Calculations on hexagonal-diamond germanium with PET-OMAD-S+D3(BJ) (machine-learned potential) yield a volume of the unit cell of 88.61 Å³ and a number of atoms in the cell of 4.
Calculations on TaNb3N4 (P21/m) with DFT (r2SCAN) yield a volume of the unit cell of 173.2 Å³, a number of formula units Z of 2 and a volume per atom of 10.82 Å³.
Calculations on BaS3 (barium trisulfide) (Aea2) with DFT-PBEsol yield a volume of the unit cell of 432.8 Å³, a number of atoms in the cell of 16 and a volume per atom of 27.05 Å³.
Calculations on CsLaCdTe3 (Cmcm) with hybrid DFT (HSE06) yield a volume of the unit cell (24 atoms) of 989.8 Å³.
Calculations on LaSiO (R-3m) with MACE-MPA-0 (machine-learned potential) yield a volume of the unit cell (hexagonal axes, Z = 6) of 358.4 Å³ and a volume per atom of 19.91 Å³.
Calculations on IrAl3 (P63/mmc) with DFT (LDA) yield a volume of the unit cell (Z = 2) of 119.7 Å³.
With DFT (LDA), we obtain for HfMoZrTiO8 (P2) a volume of the unit cell of 152.4 Å³ and a number of atoms in the cell of 12.
Calculations on CoF4 (P21/c) with r2SCAN+U yield a volume of the unit cell (10 atoms) of 122.7 Å³.
With vdW-DF2, we obtain for CsRbMgI4 (I4mm) a volume of the unit cell of 668.1 Å³ and a number of atoms in the cell of 14.
Calculations on LuSeBr (Pmmn) with r2SCAN+rVV10 yield a volume of the unit cell (6 atoms) of 173.9 Å³ and a volume per atom of 28.99 Å³.
Calculations on AgAl3 (Pmmm) with EAM (force field) yield a volume of the unit cell of 66.69 Å³ and a number of formula units Z of 1.
With DFT-PBEsol, we obtain for URuB4 (Cmmm) a volume of the unit cell of 236.1 Å³, a number of atoms in the cell of 24 and a volume per atom of 9.836 Å³.